With DFT-r2SCAN, we obtain for the random-alloy phase of Zn0.5Mg0.5GeAs2 (No. 122) an energy of mixing of 7.5 meV/atom, an interaction parameter Ω of 0.120 eV per shared site, a density ρ of 4.70 g/cc and a relative excess volume V^E/V_Vegard of 0.0 %.
Calculations on the random-alloy phase of In5.25Ga1.75Te10 (No. 155) with r²SCAN+rVV10 yield an energy of mixing of 3.6 meV/atom, an interaction parameter Ω of 0.046 eV per shared site, a density ρ of 5.56 g/cc and a relative excess volume V^E/V_Vegard of 0.3 %.